First-principles data

1. Rb2FeBr4 (I4/mmm): HSE06 (remark: not the ground state) magnetic moment 4.00 μB/formula unit
2. tetragonal Mg8RhU2 (No. 123): LDA (remark: another spin order may be lower) total magnetic moment per formula unit 6.89 μB
3. monoclinic ZrHfSr2Se2S4 (No. 14): r2SCANh total magnetic moment per formula unit 0.00 μB
4. orthorhombic Co3O6H (No. 31): r²SCAN net moment 2.0 μB/formula unit
5. perovskite CdVO3 (Pnma): r2SCAN+U magnetic moment 0.00 μB/formula unit
6. hexagonal WSb2Se5 (No. 194): r2SCAN+rVV10 magnetic moment 0.00 μB/formula unit
7. antiperovskite InCo3N: PBE total magnetic moment per formula unit 2.89 μB
8. KSr3SbO6 (C2/c): r²SCAN magnetic moment 0.00 μB per formula unit